Computed values

Sr3C6Se2Cl2 (P-3m1)
functional: r2SCAN+rVV10
volume of the unit cell: 268.8 Å³
number of formula units Z: 1

cubic Cd<sub>4</sub>SnSiO<sub>8</sub> (F-43m)
functional: PBEsol
cell volume V: 729.7 Å³
number of atoms in the cell: 56

trigonal MgAl<sub>2</sub>Ge<sub>2</sub> (magnesium aluminum germanide) (P-3m1)
functional: r2SCAN+rVV10
unit cell volume: 97.09 Å³
number of atoms in the cell: 5

rock-salt potassium chloride (Fm-3m)
functional: PET-OMat-S (machine-learned potential)
unit-cell volume (8 atoms): 260.4 Å³
volume per atom: 32.55 Å³

rhombohedral gold (R-3m)
functional: r²SCAN
cell volume V (hexagonal axes, 3 atoms): 52.62 Å³

Ac8Mg7Ir4 (P-3)
functional: r2SCAN+rVV10
cell volume V: 623.2 Å³
number of formula units Z: 1

LiNiPaSe3 (No. 11)
functional: r²SCAN
conventional cell volume (12 atoms): 251.4 Å³
volume per atom: 20.95 Å³

tetragonal CaCu<sub>2</sub>Zn<sub>2</sub>B (calcium copper zinc boride) (P4/mmm)
functional: TPSS
unit cell volume (6 atoms): 89.99 Å³

monoclinic Sn<sub>2</sub>GeS<sub>2</sub>Se<sub>4</sub> (C2/m)
functional: PET-OMat-S+D3(BJ) (machine-learned potential)
volume of the unit cell: 422.8 Å³
number of formula units Z: 2

rhombohedral LaNdH<sub>6</sub> (lanthanum neodymium hydride) (R-3m)
functional: PET-OMat-S (machine-learned potential)
unit cell volume (hexagonal axes): 249.3 Å³
number of atoms in the cell: 24

orthorhombic Ir-Rh-Sn compound Ir<sub>3</sub>RhSn<sub>2</sub> (Pmn2<sub>1</sub>)
functional: r²SCAN
unit cell volume (Z = 2): 191.2 Å³

Nd2InTe (Fm-3m)
functional: r²SCAN
unit cell volume: 474.4 Å³
number of atoms in the cell: 16

rhombohedral Zr<sub>2</sub>PPo (R-3m)
functional: PBEsol
volume of the conventional unit cell (hexagonal axes, Z = 3): 264.6 Å³

orthorhombic LaGaO3 (Pnma)
functional: optB88-vdW
cell volume (Z = 4): 242.2 Å³

monoclinic Ti<sub>2</sub>PtPdSi<sub>4</sub> (titanium platinum palladium silicide) (Pm)
functional: WC
volume of the conventional unit cell (8 atoms): 122.3 Å³

orthorhombic BaCaPd<sub>2</sub>Si<sub>2</sub> (barium calcium palladium silicide) (Pmm2)
functional: RPBE
unit-cell volume: 148.8 Å³
number of atoms in the cell: 6